norsethite BaMgC₂O₆ in R3̄m by PBE+D3 -> direction-averaged hole mass m_h (harmonic mean) 1.906 m₀
BN in F-43m, at 6 GPa by RPBE -> direction-averaged hole mass m_h (harmonic mean) 0.532 m₀